formula  symmetry  case  theory  change in net spin moment caused by a single vacancy [μ_B]
InZnAsTe  R3m, #160  neutral V(Zn)  r2SCAN+rVV10  0.00